Computed values

vdW-DF-cx gives RuNi3Al4 (space group P4/mmm) a unit cell volume of 98.56 Å³ and a number of atoms in the cell of 8.
r²SCAN+U predicts that ceria (CeO2) (space group Fm-3m) has a unit cell volume (12 atoms) of 160.8 Å³ and a volume per atom of 13.40 Å³.
MACE-MPA-0 (machine-learned potential) predicts that EuIrCuZn (space group #160) has a unit cell volume (hexagonal axes, 12 atoms) of 245.7 Å³ and a volume per atom of 20.47 Å³.
r2SCAN gives RbNaMgSe₂ (space group #119) a unit cell volume (10 atoms) of 290.0 Å³.
r2SCAN gives Au2TiGa (space group Fm-3m) a unit cell volume (Z = 4) of 265.1 Å³.
PBE predicts that antiperovskite Sc₃BPb has a unit cell volume (5 atoms) of 102.9 Å³ and a volume per atom of 20.58 Å³.
PW91 predicts that PbSnSe₂ (space group #123) has a unit cell volume (Z = 1) of 115.5 Å³ and a volume per atom of 28.87 Å³.
PBEsol predicts that TiVGeSi3 (space group C2) has a unit cell volume (12 atoms) of 163.2 Å³.
HSE06 gives K₄AuCl₃ (space group #221) a unit cell volume (8 atoms) of 272.2 Å³.
r²SCAN+rVV10 predicts that Tl₃In₃USe₈ (space group #166) has a unit cell volume (hexagonal axes, Z = 3) of 1283 Å³.
LDA predicts that thortveitite-type cadmium pyrovanadate has a unit cell volume (Z = 2) of 292.5 Å³ and a volume per atom of 13.29 Å³.
PBEsol gives L12 FePt₃ (space group #221) (remark: not the ground state) a unit cell volume (4 atoms) of 57.29 Å³ and a volume per atom of 14.32 Å³.